With PBEsol+DMFT, we obtain for rhombohedral BaRhAs2 (space group R-3m, rhombohedral) an electronic specific heat coefficient Cel/T of 4.240 mJ/(mol K²).
Calculations on orthorhombic dicalcium cuprate (Ca2CuO3) (space group Immm, orthorhombic) (at 20 GPa) with PBEsol+DMFT yield an electronic specific heat coefficient Cel/T of 4.032 mJ/(mol K²).